Compound & Symmetry & Functional & Remark & Result \\
\hline
GaTaO4 & P21212 & HSE06 hybrid DFT & - & unit cell volume (12 atoms) 129.4 Å³ \\
ZrTiInC & P$\bar{6}$m2, no. 187 & DFT (PBEsol) & - & unit cell volume (8 atoms) 130.0 Å³ \\
V6AuAl & Pm-3 & r2SCAN meta-GGA & - & unit cell volume (Z = 1) 114.1 Å³ \\
Fe$_5$Al$_3$ & Cmmm, no. 65 & DFT (PBEsol) & - & unit cell volume 178.1 Å³; number of atoms in the cell 16 \\
C$_{18}$H$_{12}$N$_4$ & P$\bar{1}$, no. 2 & PET-OMAD-S+D3(BJ) (machine-learned potential) & - & unit cell volume (Z = 1) 346.9 Å³ \\
cuprite Cu$_2$O & - & DFT (PBE) & - & unit cell volume (Z = 2) 80.71 Å³ \\
HfTi$_3$Si$_4$ & Pm, no. 6 & r2SCAN meta-GGA & - & unit cell volume 122.7 Å³; number of formula units Z 1 \\
CaEuS$_2$ & R$\bar{3}$m, no. 166 & r2SCAN+rVV10 & - & unit cell volume (hexagonal axes) 287.4 Å³; number of formula units Z 3; volume per atom 23.95 Å³ \\
CsK$_2$Au$_3$C$_6$ & C2/m, no. 12 & r2SCAN meta-GGA & - & unit cell volume (24 atoms) 620.8 Å³; volume per atom 25.87 Å³ \\
TiSiC2 & P63mc & PET-OMat-S+D3(BJ) (machine-learned potential) & - & unit cell volume (8 atoms) 93.07 Å³; volume per atom 11.63 Å³ \\
TiTcCo & Ima2, no. 46 & r2SCAN meta-GGA & - & unit cell volume 161.3 Å³; number of formula units Z 4 \\
rutile SnO$_2$ & P4$_2$/mnm, no. 136 & PET-OMat-S (machine-learned potential) & - & unit cell volume 75.76 Å³; number of formula units Z 2; volume per atom 12.63 Å³ \\
WO3 & P4/nmm & DFT (PBEsol) & - & unit cell volume (Z = 2) 111.5 Å³ \\
BaZrO$_3$ & P6$_3$/mmc, no. 194 & r2SCAN meta-GGA & - & unit cell volume (30 atoms) 463.8 Å³ \\
Cd$_3$PI$_3$ & Pm, no. 6 & DFT (PBEsol) & - & unit cell volume (Z = 1) 246.0 Å³ \\
Tl$_3$VS$_4$ & I$\bar{4}$3m, no. 217 & vdW-DF2 & - & unit cell volume 488.7 Å³; number of formula units Z 2; volume per atom 30.54 Å³ \\
La$_2$Y$_6$Ag$_3$Au & I4mm, no. 107 & SOGGA & - & unit cell volume (Z = 2) 621.0 Å³ \\
Ca$_3$In & Fm$\bar{3}$m, no. 225 & r2SCAN meta-GGA & - & unit cell volume (Z = 4) 521.6 Å³; volume per atom 32.60 Å³ \\
Sr$_2$Bi & P4/nmm, no. 129 & r2SCAN meta-GGA & - & unit cell volume (Z = 2) 235.1 Å³ \\
Mn$_4$Ni$_5$ & I4/mmm, no. 139 & PET-OMat-S (machine-learned potential) & not the ground state & unit cell volume (18 atoms) 202.3 Å³ \\
In2SbTe2 & P-3m1 & r2SCAN+rVV10 & - & unit cell volume (80 atoms) 2791 Å³; volume per atom 34.89 Å³ \\
BaPdCuGa & R3m & MACE-MPA-0 (machine-learned potential) & - & unit cell volume (hexagonal axes, Z = 3) 288.7 Å³ \\
VFeNi$_6$ & Fm$\bar{3}$m, no. 225 & r2SCAN+rVV10 & - & unit cell volume 345.0 Å³; number of formula units Z 4 \\
Re$_2$MoO$_9$ & Cmmm, no. 65 & PW91 & - & unit cell volume 358.0 Å³; number of formula units Z 2 \\